First-principles data

According to PET-OMat-S (machine-learned potential), Al₂Ru₇ [P3̄m1] has a unit cell volume of 126.1 Å³ and a number of atoms in the cell of 9.